Simulation summary

According to r²SCAN, rhombohedral WSi2N4 (R-3m) has a unit cell volume (hexagonal axes, Z = 6) of 445.6 Å³ and a volume per atom of 10.61 Å³.
At the PET-OMat-S (machine-learned potential) level, cubic SrMg4Sc intermetallic (F-43m) shows a unit cell volume of 649.2 Å³, a number of atoms in the cell of 24 and a volume per atom of 27.05 Å³.
At the PBE+D3(BJ) level, tetragonal CuCl (copper chloride) (P42/ncm) shows a unit-cell volume of 168.7 Å³, a number of formula units Z of 4 and a volume per atom of 21.08 Å³.
According to r²SCAN, Y2Ti2Si3 (C2/c) has a unit cell volume (Z = 20) of 2653 Å³ and a volume per atom of 18.95 Å³.